Simulation summary

At the r²SCAN+D3(BJ)+SOC level, ordered In0.8Al0.2As (space group I-4) shows a theoretical min. direct gap of 0.462 eV.

According to DFT (r2SCAN), lutetium calcium oxyborate (Ca4LuO(BO3)3) (space group Cm) (remark: signs depend on the cell's orientation) has a piezoelectric polarisation per unit strain, e11 of 0.17 C m⁻², a piezoelectric polarisation per unit strain, e12 of 0.47 C m⁻², a piezoelectric polarisation per unit strain, e13 of -0.22 C m⁻², a piezoelectric polarisation per unit strain, e15 of 0.19 C m⁻², a piezoelectric polarisation per unit strain, e24 of 0.22 C m⁻² and a piezoelectric polarisation per unit strain, e26 of 0.57 C m⁻².

At the r²SCAN+DMFT at 600 K with a fixed double counting level, the Zr-Ti-Ga compound Zr3Ti2Ga3 (space group P63/mcm) shows a relative change in ρ at one-tenth of the assumed scattering rate of 78 %.

At the HSE06 + spin-orbit coupling level, positive charge carriers (holes) in SrMgGe2O6 (space group C2/c) (remark: The holes are so heavy that they may hop rather than move in bands, which the calculation assumes) shows a thermoelectric power at 600 K and a carrier density of 1e+18 cm⁻³ of 818 μV K⁻¹, a thermoelectric power at 600 K and a carrier density of 1e+19 cm⁻³ of 619 μV K⁻¹, a thermoelectric power at 600 K and a carrier density of 1e+20 cm⁻³ of 421 μV K⁻¹ and a thermoelectric power at 600 K and a carrier density of 1e+21 cm⁻³ of 221 μV K⁻¹.

At the r²SCAN+U shifted to the HSE06 gap level, francium vanadium oxide (Fr2V3O8) (space group P4bm) shows a static refractive index n(0) of 1.88, a high-frequency dielectric constant ε∞ of 3.54, a refractive index at a wavelength of 589 nm of 1.94, a long-wavelength birefringence of 0.036, a birefringence value (Δn) at λ = 589 nm of 0.006 and an Abbe number (νd) of 17.

At the r²SCAN+rVV10 with HSE06 band edges level, N on Se's site in Ag2SnSe3 (space group Imm2) (site 2b at 0 0.5 0.27) shows a (0/-1) level relative to the valence band maximum of 0.08 eV and a (0/-1) level's depth below the conduction band minimum of 0.03 eV.

According to r²SCAN+rVV10, Fr2TlGaCl6 (space group Fm-3m) has a Vzz(Fr) of 0.00 ×10²¹ V/m², a Vzz(Tl) of 0.00 ×10²¹ V/m², a Vzz(Ga) of 0.00 ×10²¹ V/m², a Vzz(Cl) of 13.7 ×10²¹ V/m², an electric field gradient asymmetry η at the chlorine nucleus of 0.00 and a modulus of the chlorine nuclear quadrupole coupling e²Qq/h of 27.1 MHz.

According to r²SCAN+rVV10, C15H10F2O (space group P-1) has a rate of change of the band gap with pressure of -169 meV/GPa, a theoretical volume deformation potential of the band gap aV of 2.00 eV, a theoretical dE_g^dir/d ln V of 1.86 eV and a B of 11.8 GPa.